DFT (r2SCAN) predicts that Mg₃Ni₂AuIn₃ in P-62m has a nickel 3d density of states at the Fermi energy per eV per nickel atom of 0.34, a gold 5d density of states at the Fermi energy per eV per gold atom of 0.033, an indium 5s density of states at the Fermi energy per eV per indium atom of 0.045 and an indium 5p density of states at the Fermi energy per eV per indium atom of 0.33.
DFT (r2SCAN) predicts that Au₄In₂SnSb in Fmmm has an antimony 5p density of states at the Fermi energy per eV per antimony atom of 0.60.
DFT (r2SCAN) gives V₃Mo₃Fe in P2₁/m a vanadium 3d density of states at the Fermi energy per eV per vanadium atom of 1.01, a molybdenum 4d density of states at the Fermi energy per eV per molybdenum atom of 0.46 and an iron 3d density of states at the Fermi energy per eV per iron atom of 0.65.
r²SCAN+rVV10 gives RbCuPuTeSe2 in P21/m a copper 3d density of states at the Fermi energy per eV per copper atom of 0.15, a plutonium 6d density of states at the Fermi energy per eV per plutonium atom of 0.054, a plutonium 5f density of states at the Fermi energy per eV per plutonium atom of 2.09, a tellurium 5s density of states at the Fermi energy per eV per tellurium atom of 0.003, a tellurium 5p density of states at the Fermi energy per eV per tellurium atom of 0.26 and a selenium 4p density of states at the Fermi energy per eV per selenium atom of 0.037.
DFT (r2SCAN) gives SrCa₃Pt₈ in R3m a strontium 4d density of states at the Fermi energy per eV per strontium atom of 0.35, a calcium 3d density of states at the Fermi energy per eV per calcium atom of 0.23 and a platinum 5d density of states at the Fermi energy per eV per platinum atom of 0.58.
r²SCAN+rVV10 gives La₂YBi₃ in I4/mmm a lanthanum 5d density of states at the Fermi energy per eV per lanthanum atom of 0.11, a lanthanum 4f density of states at the Fermi energy per eV per lanthanum atom of 0.027, an yttrium 4d density of states at the Fermi energy per eV per yttrium atom of 0.085, a bismuth 6s density of states at the Fermi energy per eV per bismuth atom of 0.00 and a bismuth 6p density of states at the Fermi energy per eV per bismuth atom of 0.078.
DFT (r2SCAN) predicts that NbCo₁₀B₃ in Fm-3m has a niobium 4d density of states at the Fermi energy per eV per niobium atom of 0.32, a cobalt 3d density of states at the Fermi energy per eV per cobalt atom of 0.37 and a boron 2p density of states at the Fermi energy per eV per boron atom of 0.13.
DFT (r2SCAN) predicts that Zr2Ti2BiAs in I4mm has a zirconium 4d density of states at the Fermi energy per eV per zirconium atom of 0.56, a titanium 3d density of states at the Fermi energy per eV per titanium atom of 1.00, a bismuth 6s density of states at the Fermi energy per eV per bismuth atom of 0.004, a bismuth 6p density of states at the Fermi energy per eV per bismuth atom of 0.052, an arsenic 4s density of states at the Fermi energy per eV per arsenic atom of 0.007 and an arsenic 4p density of states at the Fermi energy per eV per arsenic atom of 0.055.
DFT (r2SCAN) gives Ca₃Ag₈Zn₃ in Immm a calcium 3d density of states at the Fermi energy per eV per calcium atom of 0.47, a silver 4d density of states at the Fermi energy per eV per silver atom of 0.034 and a zinc 3d density of states at the Fermi energy per eV per zinc atom of 0.006.
r²SCAN+rVV10 gives DyPaPo₄ in Imm2 a dysprosium 5d density of states at the Fermi energy per eV per dysprosium atom of 0.12, a protactinium 6d density of states at the Fermi energy per eV per protactinium atom of 0.10, a protactinium 5f density of states at the Fermi energy per eV per protactinium atom of 0.65 and a polonium 6p density of states at the Fermi energy per eV per polonium atom of 0.090.
DFT (r2SCAN) predicts that SrPdCuAl in R3m has a strontium 4d density of states at the Fermi energy per eV per strontium atom of 0.37, a palladium 4d density of states at the Fermi energy per eV per palladium atom of 0.19, a copper 3d density of states at the Fermi energy per eV per copper atom of 0.093 and an aluminum 3p density of states at the Fermi energy per eV per aluminum atom of 0.81.
DFT (r2SCAN) gives MnPd₁₄Bi in P4/mmm a manganese 3d density of states at the Fermi energy per eV per manganese atom of 0.11, a palladium 4d density of states at the Fermi energy per eV per palladium atom of 1.05, a bismuth 6s density of states at the Fermi energy per eV per bismuth atom of 0.11 and a bismuth 6p density of states at the Fermi energy per eV per bismuth atom of 0.33.
DFT (r2SCAN) predicts that Co₂FeAl in P4/mmm has a cobalt 3d density of states at the Fermi energy per eV per cobalt atom of 0.19, an iron 3d density of states at the Fermi energy per eV per iron atom of 0.084 and an aluminum 3p density of states at the Fermi energy per eV per aluminum atom of 0.16.
r²SCAN+rVV10 gives NpPo in R-3m a neptunium 6d density of states at the Fermi energy per eV per neptunium atom of 0.81, a neptunium 5f density of states at the Fermi energy per eV per neptunium atom of 0.86 and a polonium 6p density of states at the Fermi energy per eV per polonium atom of 0.073.
DFT (r2SCAN) predicts that Pt2InAl in Pmmm has a platinum 5d density of states at the Fermi energy per eV per platinum atom of 0.20, an indium 5s density of states at the Fermi energy per eV per indium atom of 0.057, an indium 5p density of states at the Fermi energy per eV per indium atom of 0.24 and an aluminum 3p density of states at the Fermi energy per eV per aluminum atom of 0.16.
DFT (r2SCAN) gives La₃MgIn₃ in C2/m a lanthanum 5d density of states at the Fermi energy per eV per lanthanum atom of 0.90, a lanthanum 4f density of states at the Fermi energy per eV per lanthanum atom of 0.065, an indium 5s density of states at the Fermi energy per eV per indium atom of 0.014 and an indium 5p density of states at the Fermi energy per eV per indium atom of 0.40.